First-principles data

compound, space group, theory, CBM effective mass [m0]
Al₃Ga₂As₃Sb₂, "Imm2, No. 44", LDA, 0.06
BiCaBaBr, "R3̄m, No. 166", r2SCAN+D4, 0.67